DFT results

NiAs-type AlAs in P63/mmc, (10-11) surface, ending in half a plane of Al over As / r²SCAN / displacement of surface aluminum atoms away from the middle of the slab: -0.96 Å
WO(PO4) in Pna21 / r2SCAN+U / energy separation between the spin-up and spin-down valence band maxima: 2.05 eV / absolute difference between majority- and minority-spin CBM energies: 0.60 eV